Computed values

With vdW-DF3-opt2, we obtain for TaTe5 in Cmcm a cell volume (24 atoms) of 729.1 Å³.
With SevenNet-l3i5 (machine-learned potential), we obtain for rhombohedral Ag2 Ga1 La4 Ni1 in R3̄m, No. 166 a cell volume (hexagonal axes, 24 atoms) of 632.5 Å³ and a volume per atom of 26.35 Å³.